DFT results

* Pt9Sn2Sb (space group P4/mmm), 119Sn Mössbauer spectrum: r²SCAN isomer shift against CaSnO3 or SnO2 (Sn) 1.36 mm/s, quadrupole splitting (Sn) 0.02 mm/s
* Pb3O5 (space group Cmce): r2SCAN+SOC valence spin splitting 0.00 meV, valence spin splitting coefficient α 0.00 eV Å, conduction spin splitting 0.00 meV, conduction spin splitting coefficient α 0.00 eV Å
* LiAg2Br3 (space group Cc): r2SCAN+rVV10 shifted to the HSE06 gap onset of direct absorption at 1 per μm 3.30 eV, calculated onset above band gap 0.08 eV, onset of direct absorption at 10 per μm 4.81 eV, direct absorption at 589 nm 0.00 per μm, efficiency of an ideal solar cell 0.5 μm thick by direct absorption 2.3 %
* cubic MgAl2O4(110) grown on cubic Ge(110): r2SCAN+rVV10 work of separation 1.10 J/m², shortest distance across 1.94 Å, interface dipole -1.36 eV
* KZr(HPO4)(PO4) (space group P2/c), H vacancy, in the growth that favours it most: r2SCAN with HSE06 band edges formation energy with Fermi level in mid gap 0.52 eV
* tetragonal CeRhSi3 (space group I4mm, #107): r²SCAN nearest neighbours (Rh–Si) 2.36 Å, nearest neighbours (Ce–Si) 3.10 Å
* rhombohedral W7Mo (space group R-3m, #166): r²SCAN absorption of a small sphere in water (400 to 700 nm) 10 μm²/μm³, absorption of a small sphere in water (700 to 1350 nm) 5.5 μm²/μm³
* a-Ge0.3P0.1Se0.6: r2SCAN+rVV10 (remark: a learned potential made the glass; this method failed its lab check; its conductivities tend to be low) Allen-Feldman thermal conductivity (600 K) 0.158 W/(m K)